r²SCAN with spin–orbit coupling gives electron carriers in Al2SbAs (P-4m2, tetragonal) a max. power factor/τ (T = 300 K) of 4.7 ×10¹⁰ W/(m K² s), a max. power factor/τ (T = 600 K) of 19 ×10¹⁰ W/(m K² s) and a max. power factor/τ (T = 900 K) of 44 ×10¹⁰ W/(m K² s). r²SCAN with spin–orbit coupling predicts that electron carriers in cinnabar-type HgSe (remark: The undoped crystal's own electrons and holes change the coefficient by 10 μV/K or more up to 10¹⁸ per cm³ at 900 K, and the second set's often at heavier doping and lower temperature too. Those values hang on the gap, and on giving electrons and holes the same relaxation time. r2SCAN usually makes a gap too narrow. HSE06 gives these bands a gap of 1.40 eV) has a maximum power factor divided by relaxation time at room temperature with a Seebeck coefficient magnitude of at least 100 μV/K of 3.6 ×10¹⁰ W/(m K² s) and a maximum power factor divided by relaxation time at 600 K with a Seebeck coefficient magnitude of at least 100 μV/K of 9.5 ×10¹⁰ W/(m K² s). HSE06 with spin–orbit coupling gives electrons in ZnSc2O4 (Fd-3m) a max. power factor/τ (T = 300 K) of 2.8 ×10¹⁰ W/(m K² s), a max. power factor/τ (T = 600 K) of 7.5 ×10¹⁰ W/(m K² s) and a max. power factor/τ (T = 900 K) of 13 ×10¹⁰ W/(m K² s). r²SCAN with spin–orbit coupling gives electron carriers in α-Na2S2 (remark: The undoped crystal's own electrons and holes change the coefficient by 10 μV/K or more up to 10¹⁸ per cm³ at 900 K, and the second set's often at heavier doping and lower temperature too. Those values hang on the gap, and on giving electrons and holes the same relaxation time. r2SCAN usually makes a gap too narrow. HSE06 gives these bands a gap of 1.89 eV) a max. power factor/τ (T = 300 K) of 36 ×10¹⁰ W/(m K² s), a max. power factor/τ (T = 600 K) of 91 ×10¹⁰ W/(m K² s) and a max. power factor/τ (T = 900 K) of 140 ×10¹⁰ W/(m K² s). HSE06 with spin–orbit coupling predicts that hole-type charge carriers in ZnScRhO4 (Imma, orthorhombic) has a maximum power factor divided by relaxation time at room temperature with a Seebeck coefficient magnitude of at least 100 μV/K of 8.6 ×10¹⁰ W/(m K² s). HSE06 with spin–orbit coupling predicts that hole-type charge carriers in In7GaP8 (F-43m, cubic) has a max. power factor/τ (T = 300 K) of 13 ×10¹⁰ W/(m K² s), a max. power factor/τ (T = 600 K) of 41 ×10¹⁰ W/(m K² s) and a max. power factor/τ (T = 900 K) of 69 ×10¹⁰ W/(m K² s). r²SCAN with spin–orbit coupling gives hole-type charge carriers in Cu2ZnSiTe3S (Cm, monoclinic) (remark: The undoped crystal's own electrons and holes change the coefficient by 10 μV/K or more up to 10¹⁸ per cm³ at 600 K and up to 10¹⁹ at 900 K, and the second set's often at heavier doping and lower temperature too. Those values, of which some even have their sign reversed, hang on the gap, and on giving electrons and holes the same relaxation time. r2SCAN usually makes a gap too narrow. HSE06 gives these bands a gap of 1.02 eV) a maximum power factor divided by relaxation time at room temperature with a Seebeck coefficient magnitude of at least 100 μV/K of 4.7 ×10¹⁰ W/(m K² s). HSE06 with spin–orbit coupling gives electron carriers in Na(H3PO4)(HSO4) (P2_1, monoclinic) a max. power factor/τ (T = 300 K) of 3.0 ×10¹⁰ W/(m K² s), a max. power factor/τ (T = 600 K) of 8.4 ×10¹⁰ W/(m K² s) and a max. power factor/τ (T = 900 K) of 15 ×10¹⁰ W/(m K² s). r²SCAN with spin–orbit coupling gives hole-type charge carriers in 4M-YSeF a max. power factor/τ (T = 300 K) of 3.9 ×10¹⁰ W/(m K² s), a max. power factor/τ (T = 600 K) of 7.9 ×10¹⁰ W/(m K² s) and a max. power factor/τ (T = 900 K) of 12 ×10¹⁰ W/(m K² s). r²SCAN with spin–orbit coupling predicts that electron carriers in Ba2Cu2O3 (C2/m, monoclinic) has a maximum power factor divided by relaxation time at room temperature with a Seebeck coefficient magnitude of at least 100 μV/K of 5.1 ×10¹⁰ W/(m K² s). r²SCAN with spin–orbit coupling predicts that hole-type charge carriers in ScInF6 (R-3, rhombohedral) (remark: The holes are so heavy that they may hop rather than move in bands, which the calculation assumes) has a max. power factor/τ (T = 300 K) of 18 ×10¹⁰ W/(m K² s), a max. power factor/τ (T = 600 K) of 17 ×10¹⁰ W/(m K² s) and a max. power factor/τ (T = 900 K) of 16 ×10¹⁰ W/(m K² s). r²SCAN with spin–orbit coupling gives electron carriers in Bi2Te2S (P2_1/m, monoclinic) (remark: The undoped crystal's own electrons and holes change the coefficient by 10 μV/K or more up to 10¹⁹ per cm³ at 300 K, up to 10²⁰ at 600 K and up to 10²⁰ at 900 K, and the second set's often at heavier doping and lower temperature too. Those values hang on the gap, and on giving electrons and holes the same relaxation time. r2SCAN usually makes a gap too narrow. HSE06 gives these bands a gap of 0.18 eV) a max. power factor/τ (T = 300 K) of 23 ×10¹⁰ W/(m K² s), a max. power factor/τ (T = 600 K) of 48 ×10¹⁰ W/(m K² s) and a max. power factor/τ (T = 900 K) of 62 ×10¹⁰ W/(m K² s). r²SCAN with spin–orbit coupling gives electron carriers in Ba2BiInO6 (Fm-3m, cubic) (remark: The undoped crystal's own electrons and holes change the coefficient by 10 μV/K or more up to 10¹⁸ per cm³ at 300 K, up to 10¹⁹ at 600 K and up to 10¹⁹ at 900 K, and the second set's often at heavier doping and lower temperature too. Those values hang on the gap, and on giving electrons and holes the same relaxation time. r2SCAN usually makes a gap too narrow. HSE06 gives these bands a gap of 0.89 eV) a max. power factor/τ (T = 300 K) of 1.2 ×10¹⁰ W/(m K² s), a max. power factor/τ (T = 600 K) of 3.1 ×10¹⁰ W/(m K² s) and a max. power factor/τ (T = 900 K) of 5.8 ×10¹⁰ W/(m K² s). HSE06 with spin–orbit coupling gives hole-type charge carriers in Rb2SnI6 (Fm-3m, cubic) a maximum power factor divided by relaxation time at room temperature with a Seebeck coefficient magnitude of at least 100 μV/K of 6.8 ×10¹⁰ W/(m K² s). r²SCAN with spin–orbit coupling gives hole-type charge carriers in TiAl3-type TaGa3 (remark: The undoped crystal's own electrons and holes change the coefficient by 10 μV/K or more up to 10²¹ per cm³ at 300 K, up to 10²¹ at 600 K and up to 10²¹ at 900 K, and the second set's often at heavier doping and lower temperature too. Those values, of which some even have their sign reversed, hang on the overlap, and on giving electrons and holes the same relaxation time. HSE06 gives these bands no gap) a max. power factor/τ (T = 300 K) of 1.9 ×10¹⁰ W/(m K² s), a max. power factor/τ (T = 600 K) of 3.6 ×10¹⁰ W/(m K² s) and a max. power factor/τ (T = 900 K) of 2.2 ×10¹⁰ W/(m K² s). HSE06 with spin–orbit coupling gives electron carriers in TlInS2-III a maximum power factor divided by relaxation time at 900 K with a Seebeck coefficient magnitude of at least 100 μV/K of 21 ×10¹⁰ W/(m K² s).